compound; symmetry; system; method; result
MgGa2Te2Se2; P1; at 300 K; r2SCAN+rVV10; "lattice thermal conductivity (a) 4.3 W/(m K); lattice thermal conductivity (b) 4.6 W/(m K); lattice thermal conductivity (c) 6.3 W/(m K)"
BiCrTe2; R-3m; -; r2SCAN+rVV10; formation energy -0.24 eV per atom
Co4Si5; P2_1/m; -; DFT (r2SCAN); resistivity times mean free path along worst axis 91.8 ×10⁻¹⁶ Ω m²
Ti3Si; Pmmn; -; DFT (r2SCAN); "elastic constant (C11) 267 GPa; elastic constant (C12) 70.7 GPa; elastic constant (C13) 99.5 GPa; elastic constant (C22) 271 GPa; elastic constant (C23) 87.6 GPa; elastic constant (C33) 234 GPa"